Computed values

formula	system	functional	interlayer binding energy of the bilayer [J/m2]
CaMgSbI	two-dimensional structure, double layer, interlayer rotation 180°, I–I eclipsed across the interface	r²SCAN+D3(BJ)	0.111